Calculations on PdPt<sub>4</sub> in C2/m (ε_[010] = -1%, uniaxial) with SevenNet-l3i5 (machine-learned potential) yield a volume of 15.6 Å3/atom.
Calculations on LiAu<sub>2</sub> in Fd-3m (cell parameters taken from LiPt<sub>2</sub>) with LDA (remark: without LO-TO splitting) yield a highest Γ-point phonon frequency of 348 1/cm.
With r²SCAN, we obtain for a (10-11)-oriented surface of Ag<sub>6</sub>ZrF<sub>12</sub> in R-3 (top layer F, then AgF) a γ<sub>surf</sub> of 0.35 J/m².
Calculations on Ga<sub>3</sub>P<sub>2</sub>As in P3m1 (biaxially strained by -2.25% in the (0001) plane) with PET-OMAD-S (machine-learned potential) yield a lattice thermal conductivity (κ<sub>xx</sub> + κ<sub>yy</sub> + κ<sub>zz</sub>)/3 at 300 K of 34.30 W/m·K, a phonon thermal conductivity perpendicular to the c-axis at 300 K of 36.46 W/m·K, a κ<sub>ph</sub> ∥ c at 300 K of 29.99 W/m·K and a mean κ<sub>lat</sub> of the monoisotopic crystal at T = 300 K of 35.36 W/m·K.
Calculations on RuGe<sub>2</sub> in C2/m (under an applied pressure of 15 GPa) with MGGAC (remark: doubtful: the average over energy may be far from the value at the Fermi level itself, and can even change the other way) yield a DOS near E<sub>F</sub> (about ±0.2 eV) of 0.145 states/eV per atom.
Calculations on LiZrNiGa in F-43m with r²SCAN yield a C11 of 206 GPa, a C12 of 82.5 GPa and a C44 of 98.3 GPa.
With r²SCAN, we obtain for CdGeN<sub>2</sub> in Pna2<sub>1</sub> a conduction-band density-of-states effective mass of 0.16 m₀, an electron effective density of states (Nc) at 300 K of 1.5e+18 cm^-3, an E<sub>CB2</sub> − E<sub>CB1</sub> of 2.95 eV, a hole effective mass of 1.5 m₀, a density-of-states mass m<sub>d</sub>* for holes of 4.7 m₀ and an effective valence band density of states (300 K) of 2.6e+20 cm^-3.
Calculations on LaAgAu2Ga2 in P-3m1 with r²SCAN yield a calculated band gap including spin-orbit coupling of 0.00 eV.
Calculations on TlMgNpCl<sub>6</sub> in P-31c with r2SCAN+U yield a principal EFG component V<sub>zz</sub> at the Cl site of -4.36 ×10²¹ V/m², a (V<sub>xx</sub> − V<sub>yy</sub>)/V<sub>zz</sub> at the Cl site of 0.38, a Cl NQCC (absolute value) of 8.61 MHz and a highest pure quadrupole resonance frequency of chlorine of 4.41 MHz.
With r²SCAN, we obtain for Y5SiS5 in C2/m a Fermi-level DOS projected onto Y 4d orbitals (per eV per Y atom) of 0.34, a Fermi-level DOS projected onto Si 3p orbitals (per eV per Si atom) of 0.092 and a Fermi-level DOS projected onto S 3p orbitals (per eV per S atom) of 0.033.
With r²SCAN, we obtain for Ca<sub>2</sub>PdPt in Fm-3m a plasma frequency of 3.54 eV, a √⟨v_F²⟩ of 7.06 ×10⁵ m/s and a ρ<sub>0λ</sub> product of 29.3 ×10⁻¹⁶ Ω m².
Calculations on ScMgPdPt in P4mm with r²SCAN yield an interband ε<sub>2</sub> at 0.5 eV of 64, an interband ε<sub>2</sub> at 0.75 eV of 32, an interband ε<sub>2</sub> at 1 eV of 20, an interband ε<sub>2</sub> at 1.25 eV of 14, an interband ε<sub>2</sub> at 1.5 eV of 12 and an interband ε<sub>2</sub> at 2 eV of 11.